1. BaTbAgS3 in #12: r²SCAN+rVV10 maximum phonon frequency 304 cm-1, frequency of the highest longitudinal optical (LO) mode at the Γ point 304 cm-1, average phonon frequency 152 cm-1, Debye temperature from the first moment of the phonon density of states 292 K, largest phonon DOS gap 12 cm-1, vibrational zero-point energy 28.4 meV atom⁻¹
2. AcMgGeBr in R-3m: r²SCAN+rVV10 splitting of the top two valence bands 0.00 eV
3. Co2FeAl(100) [Fm-3m]/Au(100) [Fm-3m], fit 2: r²SCAN+rVV10 ideal work of separation (W_sep) 4.07 J m⁻², shortest nearest-neighbor distance across the interface 2.65 Å, ΔΦ (Co2FeAl relative to Au) -0.960 eV
4. ordered Mg0.8Zn0.2O in #12, V_{Zn} defect: HSE06 (-/2-) defect level above the top of the valence band 0.74 eV, (-/2-) defect level below the bottom of the conduction band 4.66 eV
5. ZrAsP in #129: PBEsol lowest zone-center optical phonon frequency (negative if imaginary) 62.94 cm-1, basal-plane resistivity due to electron-phonon scattering at 300 K 31.25 uOhm cm, c-axis electron-phonon resistivity at 300 K 148.3 uOhm cm, λep 0.765, average distance an electron travels between collisions at 300 K 3.678 nm
6. CaGa2Sn in P4/mmm: r2SCAN E_f -0.31 eV/atom
7. ScW2B6 in P6/mmm: r2SCAN (remark: doubtful) N(E) within ~0.2 eV of EF 0.352 states/eV per atom
8. Co2Ni7 in #162: r²SCAN + SOC μ_orb of Co (spins ∥ c) 0.066 μ_B, orbital magnetic moment of cobalt with spins along [1 −1 0] 0.074 μ_B
9. BeHg3S4 in #215, at 1 gigapascals: r2SCAN mean atomic volume 22.3 Å^3/atom
10. Na3NiO3 in #2: r²SCAN+U me* 48.00 m0
11. CoFeN2 in #115, j: 1.5, double counting: fixed, bands: r2scan, kelvin: 600, wavelength: 5000: r²SCAN+DMFT at 600 K with J = 1.5 eV, no U on the anions and a fixed double counting, paramagnetic, from the conductivity under 0.5 eV plasma energy from the DMFT conductivity integrated up to 0.5 eV 5.11 eV
12. BaIn2Te4 in Cccm, at 300 K: r²SCAN+rVV10 lattice thermal conductivity (kL) 1.5 W/(m K), isotopically pure κph 1.5 W/(m K), polycrystalline lattice thermal conductivity (100 nm grain size) 1.0 W/(m K), phonon thermal diffusivity 1.4 mm²/s, heat capacity at constant volume (Cv) 1.07 MJ/(m³ K), heat-capacity-weighted phonon–phonon linewidth in per cent of frequency 1.7